Compound & Space group & Functional & Remark & Net magnetic moment per formula unit [μB] \\
\hline
CuCr$_{4}$Se$_{8}$ & F$\bar{4}$3m & r2SCAN & - & 10.10 \\
Ru$_{3}$Pd & Fm$\bar{3}$m & r2SCAN & - & 2.49 \\
NiF$_{3}$ & R$\bar{3}$ & HSE06 & - & 1.0 \\
LuScMn$_{2}$Ru$_{2}$Si$_{4}$ & C222 & HSE06 & another spin order may be lower & 5.98 \\
PtNi$_{2}$Al & I$\bar{4}$m2 & HSE06 & - & 1.53 \\
Rb$_{3}$TeF$_{8}$ & I$\bar{4}$2m & r2SCAN & - & 0.00 \\
HfTiV$_{2}$O$_{8}$ & C222 & rSCAN & another spin order may be lower & 2.00 \\
Sr$_{2}$Cu$_{2}$CoO$_{5}$ & C2 & PBE+U & another spin order may be lower & 2.94 \\
Cu$_{2}$GeSe$_{3}$ & P3 & PBE & - & 0.00 \\
C12H12Br2Cl2CuN2 & P-1 & LDA & - & 1.00 \\
Ta$_{3}$Sn$_{2}$B$_{4}$ & Immm & r2SCAN & - & 0.00 \\
melilite-type Ba$_{2}$MgGe$_{2}$O$_{7}$ & - & HSE06 & - & 0.00 \\
Mg$_{3}$HfTi$_{2}$N$_{6}$ & C2/m & vdW-DF-cx & - & 0.00 \\
In$_{4}$TiRu(BO$_{3}$)$_{6}$ & P$\bar{1}$ & r2SCAN & - & 0.00 \\
KPtSb & P213 & r2SCAN & - & 0.00 \\
HoFe₃B₂ & P6/mmm & r2SCAN & doubtful: a reported test of magnetic order or of stability may not show what is said of it; other calculations of this phase find no net moment & 8.70 \\
MgHgCd & Amm2 & r2SCAN & - & 0.00 \\
SrNi4Si & P-6m2 & r2SCAN & - & 0.00 \\
CuAl$_{2}$PN$_{4}$ & I$\bar{4}$2m & r2SCAN & - & 0.00 \\
C$_{26}$H$_{26}$O$_{2}$N$_{10}$S$_{14}$ & P$\bar{1}$ & r2SCAN+D4 & - & 0.00 \\
C12N2F10 & C2/c & r2SCAN+rVV10 & - & 0.00 \\
InHf$_{4}$N$_{3}$ & P6$_{3}$/mmc & r2SCAN & - & 0.00 \\
YFeSi$_{2}$ & Cmcm & PBEsol & - & 0.00 \\
Co$_{3}$Pt$_{2}$Ni$_{2}$ & I4/mmm & r2SCAN & another spin order may be lower & 7.93 \\
SrCaSi & P-62m & r2SCAN & - & 0.00 \\
NaLuHg$_{2}$O$_{4}$ & P2/c & r2SCAN & - & 0.00 \\
Li$_{7}$Mn$_{20}$O$_{40}$ & Cm & r2SCAN+U & the magnetic order is undecided & 11.00 \\
Fe$_{3}$Pd & Pm$\bar{3}$m & PW91 & not the ground state; doubtful: the cells may be in different spin or electronic states, so their differences needn't come from the stated change & 8.48 \\
TaZn5 & Cmmm & r2SCAN & - & 0.00 \\
LiFeSi2O6 & C2/c & PBEsol & not the ground state & 5.0 \\
V$_{2}$HfMoO$_{8}$ & Cmmm & PBEsol & another spin order may be lower & 3.96 \\
HgZn$_{3}$Te$_{4}$ & I$\bar{4}$2m & r2SCAN+rVV10 & - & 0.00 \\